{"compound": "SnZnPt", "space_group": "F4̄3m", "method": "DFT-LDA", "total moment μ_tot [μB per formula unit]": 0.00}
{"compound": "Ni₃MnK₄F₁₂", "space_group": "R3̄m", "method": "r2SCAN meta-GGA", "remark": "another spin order may be lower", "total spin moment per formula unit [μB]": 1.0}
{"compound": "OsRe", "space_group": "Pmma", "method": "GGA-PBE", "total spin moment per formula unit [μB]": 0.00}
{"compound": "RhCoCa₂H₆", "space_group": "Fm3̄m", "method": "r2SCAN meta-GGA", "net moment [μB/formula unit]": 0.31}